Computed values

compound & space group & method & remark & result \\
\hline
CuRbBr$_{2}$ & I4/mcm, No. 140 & r2SCAN+rVV10 & - & total spin moment 0.00 μB per formula unit \\
ThMnI$_{6}$ & P$\bar{3}$1m, No. 162 & r2SCAN+U+rVV10 & - & net moment m per formula unit 0.00 μB \\
CoFe$_{4}$ & C2/m, No. 12 & r²SCAN & - & net moment per formula unit 12.43 μB \\
PbS & C2/c, No. 15 & r2SCAN+rVV10 & - & total magnetic moment 0.00 μB/formula unit \\
LaMnN3 & P-1 & r²SCAN & - & total spin moment per formula unit 0.00 μB \\
NpCr$_{2}$Rb$_{2}$S$_{6}$ & C2/m, No. 12 & r²SCAN & - & total magnetic moment per formula unit 0.00 μB \\
Cu3Au-type MnPt$_{3}$ & - & DFT-LDA & - & magnetic moment per formula unit 4.09 μB \\
Tl2CeYS4 & P2/m & r2SCAN+rVV10 & - & M$_{tot}$ 1.00 μB per formula unit \\
PuAuRb$_{2}$O$_{6}$ & I4/mmm, No. 139 & r2SCAN+U & - & magnetic moment 0.00 μB per formula unit \\
NiMn$_{2}$AuO$_{4}$ & Pmmm, No. 47 & GGA-PBEsol & another spin order may be lower & magnetic moment per formula unit 9.15 μB \\
Ni$_{13}$Lu$_{4}$B$_{4}$ & Cmmm, No. 65 & GGA-PBE & - & total magnetic moment per formula unit 0.00 μB \\
ZnCo$_{8}$Nb$_{3}$ & P3m1, No. 156 & SCAN+rVV10 & another spin order may be lower & magnetic moment per formula unit 9.55 μB \\
NiZr$_{3}$ & Pm$\bar{3}$n, No. 223 & r²SCAN & - & net moment m per formula unit 0.00 μB \\
HeZnTe & F$\bar{4}$3m, No. 216 & HSEsol & - & net moment 0.00 μB/formula unit \\
L10 GaMn & P4/mmm, No. 123 & DFT-LDA & other calculations of this phase find no net moment & magnetic moment per formula unit 2.46 μB \\
orthorhombic Ta$_{2}$RuIrO$_{8}$ & Cmmm, #65 & LAK & another spin order may be lower & magnetic moment 1.08 μB per formula unit \\
MnDySi & Pnma, No. 62 & GGA-PBE & other calculations of this phase find no net moment & total magnetic moment 6.97 μB per formula unit \\
B2 RhFe & - & r²SCAN & - & total magnetic moment 4.41 μB per formula unit \\
tetragonal Nd$_{5}$AlSe$_{4}$ & I4/m, #87 & r2SCAN+rVV10 & 4f moments left out & M$_{tot}$ 0.00 μB per formula unit \\
In$_{3}$TlF$_{6}$ & P4/mmm, No. 123 & r2SCAN+rVV10 & - & magnetic moment per formula unit 0.00 μB \\
1T-CrS$_{2}$ & - & DFT-LDA & - & net moment m per formula unit 2.06 μB \\
MnCrO$_{2}$F$_{2}$ & Cmmm, No. 65 & optB88-vdW+U & another spin order may be lower & net moment m per formula unit 7.00 μB \\
Cr$_{4}$FeMnS$_{8}$ & F$\bar{4}$3m, No. 216 & GGA-PBEsol & not the ground state & M$_{tot}$ 20.28 μB per formula unit \\
ZnNi$_{3}$Ti$_{2}$ & P$\bar{3}$m1, No. 164 & GGA-PBEsol & - & M$_{tot}$ 0.00 μB per formula unit \\
La6Co2Bi & Immm & r²SCAN & - & net magnetic moment 0.00 μB/formula unit \\
Fe$_{7}$La$_{3}$Si$_{2}$ & P6$_{3}$/mmc, No. 194 & GGA-PBE & - & total spin moment 0.00 μB per formula unit \\
SbFeO3 & Pm & TM & not the ground state & total spin moment 5.0 μB/formula unit \\
PaH$_{2}$P$_{2}$O$_{6}$ & P$\bar{3}$m1, No. 164 & r2SCAN+rVV10 & - & magnetic moment per formula unit 1.00 μB \\
Fe4Cu2Be9Si3 & C2 & r²SCAN & - & net magnetic moment 0.00 μB/formula unit \\
Nb$_{7}$B$_{6}$C$_{3}$ & Cmmm, No. 65 & GGA-PBE & - & total spin moment 0.00 μB/formula unit \\
NiCeBaS$_{3}$ & Cmcm, No. 63 & r²SCAN & - & total magnetic moment 0.00 μB/formula unit \\
Rh$_{5}$VTi$_{2}$ & Pbam, No. 55 & r²SCAN & the magnetic order is undecided & total magnetic moment 0.09 μB/formula unit \\